Simulation summary

DFT-PBEsol predicts that rhombohedral Pt2NiCu5 [R3m] has a total magnetic moment per atom of 0.08 Bohr magnetons per atom.
r2SCAN+rVV10 predicts that orthorhombic Ba2YSb2 [Ibam] has a total magnetic moment per atom of 0.00 Bohr magnetons per atom.
DFT-r2SCAN predicts that orthorhombic BaCu3Ga2 [Cmcm] has a total magnetic moment per atom of 0.00 Bohr magnetons per atom.
DFT-r2SCAN gives orthorhombic GdCrS3 [Pnma] a total magnetic moment per atom of 0.00 Bohr magnetons per atom.